Calculations on A15 Mo₃Si in No. 223 with MS2 yield a unit cell volume (Z = 2) of 116.3 Å³ and a volume per atom of 14.54 Å³.
Calculations on Al₃PSb₂ in No. 44 with AM05 yield a conventional cell volume (12 atoms) of 313.4 Å³.
Calculations on wurtzite AlP in No. 186 with PET-MAD-S 1.6+D3(BJ) (machine-learned potential) yield a cell volume V (4 atoms) of 81.26 Å³ and a volume per atom of 20.31 Å³.
With PBE, we obtain for Ba₃Fe₄As₄ in No. 47 a cell volume (11 atoms) of 258.2 Å³.
With PET-OMat-S (machine-learned potential), we obtain for Sc₄C₃ in No. 166 a conventional cell volume (hexagonal axes) of 338.1 Å³ and a number of formula units Z of 3.
Calculations on Fe₃Si₂ in No. 166 with PBEsol yield a cell volume V (hexagonal axes, Z = 6) of 362.9 Å³ and a volume per atom of 12.10 Å³.
With PBEsol, we obtain for Bi₂MnTe₄ in No. 166 a cell volume V (hexagonal axes, Z = 3) of 638.4 Å³ and a volume per atom of 30.40 Å³.
With r2SCAN, we obtain for K2Pd3Se4 in Fmmm a unit cell volume of 933.8 Å³ and a number of atoms in the cell of 36.
Calculations on Mn₇As₂P₂ in No. 38 with r2SCAN yield a unit cell volume of 299.2 Å³, a number of atoms in the cell of 22 and a volume per atom of 13.60 Å³.
Calculations on Pb₂Se₅ in No. 1 with r²SCAN+rVV10 yield a unit cell volume of 193.3 Å³ and a number of atoms in the cell of 7.
With r2SCAN, we obtain for HgCdZn in No. 107 a volume of the conventional unit cell (Z = 2) of 122.8 Å³.
Calculations on Mg₃Sn₃S₂Te₄ in No. 99 with r2SCAN yield a volume of the unit cell of 327.7 Å³ and a number of atoms in the cell of 12.
With r²SCAN+rVV10, we obtain for HgSe in P-3m1 a volume of the conventional unit cell (4 atoms) of 114.5 Å³.
With PBEsol, we obtain for CaAgAsO₄ in No. 82 a cell volume V (Z = 2) of 245.2 Å³.
With PBEsol, we obtain for AgCuPS₄ in No. 82 a unit-cell volume of 291.4 Å³ and a number of atoms in the cell of 14.
With r2SCAN, we obtain for NaRu₂Si₂ in No. 139 a volume of the conventional unit cell (10 atoms) of 163.9 Å³ and a volume per atom of 16.39 Å³.